{"formula": "HfNi4Cd", "sg": "F-43m", "xc": "TM", "volume of the unit cell (Z = 4) [Å³]": 312.5, "volume per atom [Å³]": 13.02}
{"formula": "La4Sn2Pb", "sg": "I-42d", "xc": "MACE-MPA-0 (machine-learned potential)", "volume of the unit cell (28 atoms) [Å³]": 949.1}